With G0W0 from r2SCAN, we obtain for lithium gallium selenide (LiGaSe2) [Pna2_1, #33] an offset of the lowest direct bandgap above the fundamental bandgap in one-shot GW before excitonic corrections of 0.00 eV.
With G0W0 from r2SCAN, we obtain for lithium pyrosilicate (Li6Si2O7) [P-42_1m, #113] an offset of the lowest direct bandgap above the fundamental bandgap in one-shot GW before excitonic corrections of 0.19 eV.